compound  space group  case  method  result  experiment
triclinic NaMgAl13Te20  P1, No. 1  -  r2SCAN+rVV10  mean atomic volume 32.1 Å3/atom  -
trigonal ordered VMoS0.5Se3.5  P3m1, No. 156  -  HISS  magnetic moment per atom 0.17 μ_B/atom  -
CrFeSi  F-43m  (110) surface, 13.1 Å film  MS2  computed bandgap energy 0.00 eV  -
monoclinic CsUVO6  P21/c, No. 14  -  r2SCAN  G 21.3 GPa; modulus of elasticity 54.2 GPa; lateral contraction ratio ν 0.27; crystal density 5.42 g/cm^3; bulk modulus (K) 31.9 GPa; universal anisotropy index A^U 2.2  density 5.51 g/cm³ (margaritasite)